Computed values

crystal, space group, case, method, remark, result
GaBiSrO5, C2/c, n-type conduction, HSE06+SOC, -, Seebeck coefficient α for a doping density of 1e+18/cm³ at 600 K -459 μV K⁻¹; Seebeck coefficient α for a doping density of 1e+19/cm³ at 600 K -265 μV K⁻¹; Seebeck coefficient α for a doping density of 1e+20/cm³ at 600 K -102 μV K⁻¹
Mn2PbRb3Br9, P-3m1, -, r2SCAN+U+rVV10, -, in-plane (ab) hole effective mass 1.1 m₀; hole effective mass along c 6.7 m₀
PtCuTlCl6, P312, -, HSE, -, calculated band gap 1.05 eV
SnIn3O6, R-3, -, r²SCAN, -, phonon band center 288 1/cm; TD derived from the average phonon frequency 552 K; maximum phonon gap 35 1/cm; zero-point energy 53.5 meV per atom; specific heat at constant volume at 298 K 0.372 J/(g K)
TiIn2ZnO6, R3, "under uniaxial strain of -4.5% in the [0001] direction, other dimensions fixed", vdW-DF-cx, -, calculated smallest direct gap 2.583 eV
Zn4CdTe4S, Imm2, "Te vacancy, Wyckoff position 4d (0, 0.1, 0.3)", DD-RSH-CAM, -, ε(2+/0) − Ev 0.94 eV; Ec − ε(2+/0) 1.49 eV; ε(0/2-) − Ev 1.86 eV; Ec − ε(0/2-) 0.57 eV
MoVTiO6, P42nm, -, HSE, -, calculated band gap 1.67 eV
moganite-type AlPO4, -, at a temperature of 600 K, r²SCAN, -, cutoff frequency for 50% of the phonon heat transport 62 1/cm
amorphous Ni44Au31P25, -, -, r²SCAN, a learned potential made the glass; the alloy has partly unmixed; this method failed its lab check, thermal conductivity at 300 K 5.12 W/(m·K); 300 K electronic heat conductivity λe 4.73 W/(m·K); phonon contribution to the thermal conductivity at 300 K 0.39 W/(m·K)
Zr3YN4, R-3m, spin-orbit: if heavy, r2SCAN with the coupling to phonons, -, "Sommerfeld coefficient γ (r2SCAN, SOC-corrected where applicable) 9.49 mJ/(mol K²)"
Zn3CdIn2P2N8, P1, -, r²SCAN, -, density 6.177 g/cm3; average nearest-neighbour interatomic distance 1.820 angstrom; unit-cell edge length a 5.296 angstrom; b 5.627 angstrom; length of lattice vector c 6.425 angstrom; avg. distance from Zn to its 4 NNs 2.044 angstrom
Mn2SmGe2, I4/mmm, -, r²SCAN, -, G 55 GPa; tensile modulus 136 GPa